DFT results

According to r2SCAN+rVV10, CuZn(110) on C(001) (diamond structure) (remark: this method failed its lab check) has a work of interfacial separation per unit area of 3.11 J m⁻², an adhesion energy Wad (capped at twice the metal's surface energy) of 3.11 J m⁻² and a wetting angle θ of 22 deg. According to r2SCAN+rVV10, Ge(110) (Fd3̄m) on ZnGeAs₂(110) (I4̄2d) has an interface separation work (W_sep) of 2.10 J m⁻², a minimum distance across the interface of 2.39 Å and a potential step due to the interface dipole of 0.04 eV. At the r2SCAN+rVV10 level, ZrSi₂(021) (Cmcm) on YCuS₂(100) (Pnma) (remark: this method failed a lab check: work of separation) shows an interface separation energy of 0.845 J m⁻². According to r2SCAN+rVV10, InNbO₄(110) (P2/c) on ZnTe(110) (F4̄3m) has an interface separation energy of 0.48 J m⁻², a minimum interfacial distance of 1.94 Å and an interfacial dipole shift of -0.01 eV. At the r2SCAN+rVV10 level, AlTaO₄(010) (Pbcn) on CuGaS₂(101) (I4̄2d) shows an interface separation energy of 0.606 J m⁻², a minimum interfacial distance of 1.99 Å and an interfacial dipole shift of -1.07 eV. According to r2SCAN+rVV10, ThTe(100) (Pm3̄m) on Ti₂C(100) (Fd3̄m) has an interface separation energy of 2.61 J m⁻², a minimum interfacial distance of 2.64 Å and a work function difference (ThTe minus Ti₂C) of 0.112 eV. At the r2SCAN+rVV10 level, BaBr₂(001) (Pnma) on WS₂(0001) (P6₃/mmc) shows an interface separation energy of 0.279 J m⁻², a minimum interfacial distance of 3.27 Å and an interfacial dipole shift of 0.308 eV. At the r2SCAN+rVV10 level, HfSe₃(001) (P2₁/m) on BaPdS₂(110) (Cmcm) shows an interface separation energy of 0.375 J m⁻², a minimum interfacial distance of 3.39 Å and an interfacial dipole shift of 1.26 eV. At the r2SCAN+rVV10 level, Li(100) (Im3̄m) on TiAlN₂(001) (P4/mmm) [rock salt (100)] shows an interface separation energy of 1.58 J m⁻², a minimum interfacial distance of 2.01 Å and a work function difference (Li minus TiAlN₂) of 1.36 eV. At the r2SCAN+rVV10 level, Fm-3m TiC(100) on Pm-3m YPt3(100) shows an interface separation energy of 3.33 J m⁻², a minimum interfacial distance of 2.03 Å and a work function difference (TiC minus YPt₃) of -0.819 eV. According to r2SCAN+rVV10, Sn(110) (I4₁/amd) on InS(010) (Pnnm) (remark: this method failed a lab check: work of separation) has an interface separation energy of 0.869 J m⁻². According to r2SCAN+rVV10, ZrH₂(101) (I4/mmm) on NbIr(101) (P4/mmm) has an interface separation energy of 3.17 J m⁻², a minimum interfacial distance of 2.01 Å and a work function difference (ZrH₂ minus NbIr) of -0.60 eV.